{"formula": "GeV₅", "sg": "#65", "case": "5 GPa", "xc": "GGA-PBEsol", "atomic volume [A^3/atom]": 12.7}